DFT results

* MgZr3Pt2PdIn2(010) in No. 38, 19.6 Å film: PBEsol surface energy σ 1.84 J/m^2
* La4N in No. 221: r2SCAN+rVV10 unscreened plasma frequency 3.17 eV, √⟨v_F²⟩ 3.66 ×10⁵ m/s, ρ·λ 19.4 ×10⁻¹⁶ Ω m²